First-principles data

When Ca3Pt4Ga2(001) surface (space group C2/m) (d_slab = 16.9 Å) is calculated with DFT-r2SCAN, the specific surface energy is 1.0 J m-2.
When Cs3CoCl5(100) surface (space group I4/mcm) (Cs-terminated, with 2 Cl beneath) is calculated with r²SCAN+U+rVV10, the specific surface energy is 0.2 J m-2.
We ran r²SCAN+rVV10 on Ca(H2SO4)2(HSO4)2(010) surface (space group P-1) (terminated by 2 H (out of H2O2), with 2 O (out of H2O2) and O beneath) and found that its specific surface energy is 0.3 J m-2.
When TaGe2(11-21) surface (space group P6222) (TaGe2-terminated, with TaGe2 and TaGe2 beneath) is calculated with DFT-r2SCAN, the specific surface energy is 1.5 J m-2.